Task: estimate the DFT (r2SCAN) result for HfFe8Al3 (P3m1).
Answer: energy above hull 116 meV/atom, cohesive energy 4.66 eV/atom, states at Fermi level 0.49 per eV per atom, unenhanced Sommerfeld coefficient 13.8 mJ/(mol K²), density 7.43 g/cm³ and formation energy with spin-orbit coupling -0.119 eV/atom

Task: estimate the DFT (r2SCAN) result for Ba7Au4O (C2/m).
Answer: energy above hull 90 meV/atom, cohesive energy 3.48 eV/atom, states at Fermi level 0.73 per eV per atom, unenhanced Sommerfeld coefficient 20.5 mJ/(mol K²), density 6.68 g/cm³ and formation energy with spin-orbit coupling -0.921 eV/atom

Task: estimate the DFT (r2SCAN) result for PrAu2Si2 (I4/mmm) (remark: 4f levels left out).
Answer: energy above hull 0.0 meV/atom, states at Fermi level 0.24 per eV per atom, unenhanced Sommerfeld coefficient 2.85 mJ/(mol K²), density 10.22 g/cm³ and formation energy with spin-orbit coupling -0.657 eV/atom

Q: What does DFT (r2SCAN) give for Sc3Ni2 (P-3m1)?
A: The energy above hull is 54 meV/atom, the cohesive energy is 4.61 eV/atom, the states at Fermi level is 0.51 per eV per atom, the unenhanced Sommerfeld coefficient is 6.00 mJ/(mol K²) and the density is 4.59 g/cm³.

Q: What does DFT (r2SCAN) give for CaMg3Zn4 (Pmma)?
A: The energy above hull is 89 meV/atom, the cohesive energy is 1.74 eV/atom, the states at Fermi level is 0.41 per eV per atom, the unenhanced Sommerfeld coefficient is 7.84 mJ/(mol K²) and the density is 3.99 g/cm³.

Q: What does r2SCAN+rVV10 give for SrZnBi2 (I4/mmm)?
A: The energy above hull is 18 meV/atom, the cohesive energy is 2.72 eV/atom, the states at Fermi level is 0.16 per eV per atom, the unenhanced Sommerfeld coefficient is 1.48 mJ/(mol K²), the density is 8.10 g/cm³ and the formation energy with spin-orbit coupling is -0.530 eV/atom.

Q: What does r2SCAN+rVV10 give for hexagonal Sb2Te (P-3m1)?
A: The energy above hull is 6 meV/atom, the cohesive energy is 2.77 eV/atom, the states at Fermi level is 0.05 per eV per atom, the unenhanced Sommerfeld coefficient is 0.36 mJ/(mol K²), the density is 6.46 g/cm³ and the formation energy with spin-orbit coupling is -0.062 eV/atom.

Q: What does DFT (r2SCAN) give for Y3Pt4Ge13 (Cc)?
A: The energy above hull is 93 meV/atom, the cohesive energy is 4.80 eV/atom, the states at Fermi level is 0.24 per eV per atom, the unenhanced Sommerfeld coefficient is 11.4 mJ/(mol K²), the density is 8.92 g/cm³ and the formation energy with spin-orbit coupling is -0.513 eV/atom.